{"compound": "ordered Sn0.375Ge0.625Se", "space_group": "P1, No. 1", "method": "rev-vdW-DF2", "cell volume (16 atoms) [Å³]": 401.5, "volume per atom [Å³]": 25.09}
{"compound": "Cs2Te5", "space_group": "C2/m", "method": "PET-MAD-S 1.6 (machine-learned potential)", "unit cell volume [Å³]": 602.9, "number of formula units Z": 2, "volume per atom [Å³]": 43.06}
{"compound": "Rb2ScAlAs4", "space_group": "P42/m, No. 84", "method": "r2SCAN+rVV10", "unit-cell volume (Z = 2) [Å³]": 465.1, "volume per atom [Å³]": 29.07}
{"compound": "Rb2Sn2AsBi", "space_group": "P3m1, No. 156", "method": "HSE06 hybrid DFT", "unit cell volume [Å³]": 224.9, "number of formula units Z": 1, "volume per atom [Å³]": 37.48}
{"compound": "Tl2S", "space_group": "P-3m1, No. 164", "method": "PET-OMat-S (machine-learned potential)", "unit cell volume [Å³]": 100.8, "number of formula units Z": 1, "volume per atom [Å³]": 33.60}
{"compound": "Hg2Zn3S2Te3", "space_group": "Imm2, No. 44", "method": "r2SCAN+D3(BJ)-ATM", "cell volume V (20 atoms) [Å³]": 537.6}
{"compound": "pyrite-type PbO2", "method": "r2SCAN meta-GGA", "unit-cell volume [Å³]": 155.5, "number of formula units Z": 4, "volume per atom [Å³]": 12.96}
{"compound": "RbSbF6", "space_group": "R-3, No. 148", "method": "DFT-LDA", "conventional cell volume (hexagonal axes) [Å³]": 350.4, "number of atoms in the cell": 24}
{"compound": "Ag2Nb3S6Te", "space_group": "Amm2", "method": "PET-OMAD-S (machine-learned potential)", "cell volume V (Z = 2) [Å³]": 456.9}
{"compound": "alpha-InCl", "space_group": "P213, No. 198", "method": "SCAN", "volume of the conventional unit cell (64 atoms) [Å³]": 1887}
{"compound": "Ta", "space_group": "Im-3m", "method": "spline MEAM (force field)", "cell volume [Å³]": 36.71, "number of atoms in the cell": 2}
{"compound": "KCl", "method": "DFT-LDA", "unit cell volume (Z = 4) [Å³]": 224.4}